[HSE06 hybrid DFT] LaBiSe₃ (space group Pnma): calculated energy gap = 1.73 eV
[SCAN] α-Zr (space group P63/mmc): DOS within ~0.2 eV of EF = 0.936 states/eV per atom, mean Fermi velocity ⟨vF⟩ = 3.283 10⁵ m/s
[r2SCAN meta-GGA] LiBaCuF6 (space group P312): first-neighbor distance r(Cu–F) = 1.89 angstrom, first-neighbor distance r(Li–F) = 2.02 angstrom, first-neighbor distance r(Ba–F) = 2.60 angstrom
[r2SCAN meta-GGA] ZrIn6 (space group Fm-3m): E_f = -0.17 eV/atom
[r2SCAN+rVV10] C₁₂H₁₃ClN₂O₄ (space group P1̄): first-neighbor distance r(H–Cl) = 2.18 angstrom
[r2SCAN meta-GGA] Sc6Ru5 (space group Immm), 99Ru Mössbauer spectrum: site-averaged isomer shift δIS (rel. to Ru metal) = -0.04 mm/s
[r2SCAN meta-GGA] HBO₂ (space group P2₁), (010) facet: surface energy σ = 0.47 J/m^2
[r2SCAN meta-GGA] SrCoSn2 (space group Cmcm): average Sr Bader charge = 1.39 e, average Co Bader charge = -0.35 e, average Sn Bader charge = -0.52 e
[LAK] CdZn3Se2STe (space group Cm) (remark: doubtful: it includes the strain energy of another functional's geometry): E_f = -0.81 eV/atom
[r2SCAN meta-GGA] Li4Ca2MgSi2N6 (space group C2/m), (001) surface, ending in Li2Si over N: surface energy σ = 1.26 J/m^2
[PBEsol with spin–orbit coupling] beta-Sn: ħΩ_p = 9.0 eV, vF,rms = 1.34 ×10⁶ m/s, ω_log = 7.8 meV, λ-weighted rms phonon frequency √⟨ω²⟩ = 10 meV, EPC constant λ × second moment of the phonon energy ⟨ω²⟩ = 78 meV², phonon energy at which the cumulative electron-phonon coupling λ(ω) reaches half its total = 8.6 meV
[DFT (PBEsol)] Al2AsSb (space group R3m), +1% uniaxial strain along [11-20]: strain energy = 0.677 meV atom⁻¹, σ_uniaxial (tensile > 0) = 0.852 GPa
[r2SCAN meta-GGA] Ba2MgH6 (space group P-3m1): phonon cut-off frequency ν_max = 1245 cm^-1, average phonon frequency = 597 cm^-1, Debye temperature θD from the average phonon frequency = 1145 K, largest gap in the phonon spectrum = 157 cm^-1, zero-point energy correction = 111.0 meV atom⁻¹, cv at 298 K = 0.398 J/(g K)
[r2SCAN+rVV10] BeGa₂S₄ (space group I4̄): calculated density = 3.47 g cm⁻³, energy above the lowest-energy combination of other phases = -14 meV atom⁻¹, atomization energy per atom = 4.12 eV/atom
[AM05] Hf2Mn3Ge (space group R-3m), neutral Hf vacancy, 24-atom cell, from the pure elements (remark: doubtful: it includes the strain energy of another functional's geometry): defect formation enthalpy ΔHf = 3.72 eV
[r2SCAN+rVV10] Si₆₄N₂₁O₇H₈ glass (at.%, 2.140 g/cc) (remark: a learned potential made the glass): harmonic phonon specific heat at 100 K = 0.269 J/(g K), harmonic phonon specific heat at 150 K = 0.437 J/(g K), harmonic phonon specific heat at 200 K = 0.572 J/(g K), harmonic phonon specific heat at 250 K = 0.676 J/(g K), harmonic phonon specific heat at 300 K = 0.757 J/(g K), harmonic phonon specific heat at 400 K = 0.867 J/(g K)
[HSE06 hybrid DFT] interstitial oxygen segregated at the TiSi(010)/Si(110) interface, 1.59×10¹⁴ cm⁻² (remark: a nearly equal site gives another shift; an idealized interface; the same calculation in r2SCAN failed its lab check): n-type SBH = 0.51 eV, hole Schottky barrier height = 0.64 eV
[r2SCAN meta-GGA] EuTa₂O₆ (space group P4/mmm): elastic tensor component C11 = 443 GPa, elastic tensor component C12 = 72.4 GPa, elastic tensor component C13 = 124 GPa, elastic tensor component C33 = 447 GPa, elastic tensor component C44 = 58.0 GPa, elastic tensor component C66 = 83.8 GPa
[r2SCAN meta-GGA] Hf₂ZrNi₄P₄ (space group Pm): solar absorptance αs (opaque) = 49 %, visible light transmittance of a 10 nm film = 23 %, width of the photon-energy range with hyperbolic dispersion = 0.00 eV, average interband ε₂ between 800 and 2500 nm = 28
[MACE-MPA-0 (machine-learned potential)] Cd₃Al₂Se₆ (space group R3): elastic constant C44 = 13.06 GPa, Poisson's ratio (Voigt–Reuss–Hill average) = 0.298, longitudinal acoustic velocity (polycrystalline average) = 3.322 km/s, transverse sound velocity vt of the polycrystalline aggregate = 1.782 km/s, Debye temperature derived from elastic moduli = 193.2 K
[r2SCAN shifted to the HSE06 gap] BaWO₄-II: absorption threshold for vertical transitions at α = 1 μm⁻¹ = 5.28 eV, calculated blueshift of the absorption onset from the bandgap = 0.12 eV, absorption threshold for vertical transitions at α = 10 μm⁻¹ = 5.51 eV, direct optical absorption coefficient α at λ = 589 nm = 0.00 per μm, theoretical maximum power conversion efficiency of a 0.5 μm thick solar cell from direct absorption = 0.0 %
[r2SCAN+rVV10 with HSE06 band edges] CsAs₂Se₃ (space group Pnma), Cl dopant on a Se site, 4c site (0.09, 0.25, 0.59): ZPL energy for hole capture by the 0 charge state = 1.16 eV, lattice relaxation energy for hole capture by the 0 charge state = 0.48 eV, avg. phonon energy (h⁺ capture at q = 0) = 12 meV, lower bound to the Huang-Rhys S factor for hole capture at a centre in charge state 0 = 40.2, classical barrier ΔEb for non-radiative hole capture in the 0 charge state = 0.24 eV, PL band maximum ħω_max for radiative capture of a VBM hole in charge state 0 = 0.68 eV
[PBEsol+SOC] Rb₂MnI₄ (space group I4/mmm): net spin moment = 0.00 μ_B/atom
[rev-vdW-DF2] hcp Al, (101̄1) facet, t_film = 19.6 Å: WF = 4.24 eV [measured: Al (Fm-3m): work function 4.28 eV (clean metal electrode)]
[r2SCAN meta-GGA] Zn7Ga3 (space group P-1): average volume per atom = 15.8 Å³/atom
[r2SCAN meta-GGA] WFeRhPt (space group I4̄m2): volume-normalised absorption cross-section of a small spherical particle in water over 400–700 nm = 7.7 μm²/μm³, volume-normalised absorption cross-section of a small spherical particle in water over 700–1350 nm = 3.5 μm²/μm³
[r2SCAN+rVV10] RbYI4 (space group C2/c): electric field gradient Vzz at Rb = 2.85 ×10²¹ V/m², Rb-site field-gradient asymmetry parameter = 0.91, Rb NQCC (absolute value) = 9.21 MHz, highest pure quadrupole resonance frequency of rubidium = 5.21 MHz, electric field gradient Vzz at Y = 2.17 ×10²¹ V/m², Y-site field-gradient asymmetry parameter = 0.34
[r2SCAN+rVV10] Sb₃AsTe₆ (space group P2₁/m), (001) facet, terminated by Te over Sb, Te and Sb, from the bulk band edges: surface EA = 4.48 eV
[r2SCAN+rVV10] Pd₂Te₃Se (space group C2/m): unscreened free-electron (Drude) plasma energy = 3.48 eV, minimum principal-axis bare plasma energy ħω_p,min = 2.48 eV, lowest plasmon energy = 17.57 eV, plasmonic figure of merit −ε′/ε″ at 633 nm = 0.19, solar absorptance αs (opaque) = 41 %, visible light transmittance of a 10 nm film = 21 %
[DFT (PBEsol)] fergusonite LaNbO4 (space group C2/c): E_f = -3.21 eV/atom
[r2SCAN meta-GGA] Mg₂Ni₃Ga (space group R3̄m): Tc using a Morel–Anderson pseudopotential μ* of 0.10 = 0.00 K, Tc using a Morel–Anderson pseudopotential μ* of 0.16 = 0.00 K
[r2SCAN meta-GGA] zircon-type HfSiO₄ (space group I4₁/amd), Ag interstitial migration, singly positive: migration barrier Em in the [0 0 1] direction = 0.03 eV, upper-bound migration barrier for 3D percolation = 2.70 eV